r2SCAN meta-GGA gives a dilute Pt solute in YNi2Al3 (P6/mmm) (remark: it replaces Ni; with a chemical potential of -0.97 eV for the replaced atom) a heat of solution from its element of -2.22 eV.
r2SCAN meta-GGA gives a dilute Mg solute in eta2-CuAl (C2/m) (remark: it replaces Al; with a chemical potential of -0.26 eV for the replaced atom) a heat of solution from its element of -0.07 eV.
r2SCAN meta-GGA gives a dilute Al solute in HfCrP (Pnma) (remark: it replaces P; with a chemical potential of -2.32 eV for the replaced atom) a heat of solution from its element of -0.05 eV.
r2SCAN meta-GGA gives copper dissolved at low concentration in Cu3Au-type MnNi3 (remark: it replaces Ni; with a chemical potential of -0.11 eV for the replaced atom) a heat of solution from its element of 0.14 eV.
r2SCAN meta-GGA predicts that a dilute Al solute in Ta2N (P-31m) (remark: it replaces Ta; with a chemical potential of -0.39 eV for the replaced atom) has a heat of solution from its element of 1.01 eV.
r2SCAN meta-GGA predicts that cobalt dissolved at low concentration in ScB9N (R-3m) (remark: it replaces Sc; with a chemical potential of -3.3 eV for the replaced atom) has a heat of solution from its element of 0.31 eV.
r2SCAN meta-GGA predicts that aluminum dissolved at low concentration in Ti4CN3 (Pm-3m) (remark: it replaces Ti; with a chemical potential of -2.13 eV for the replaced atom) has a heat of solution from its element of -0.52 eV.
r2SCAN meta-GGA gives silver dissolved at low concentration in bcc Mo (remark: it replaces Mo) a heat of solution from its element of 2.01 eV, a heat of solution at saturation of 2.01 eV, a change of volume of 1.1 Å³ per solute atom and a strongest binding with a neighbouring vacancy of 0.49 eV.